Q: What does DFT (PBEsol) give for cesium hexafluorobromate (CsBrF$_6$) [R$\bar{3}$m, rhombohedral]?
A: The calculated E$_g$ is 3.87 eV.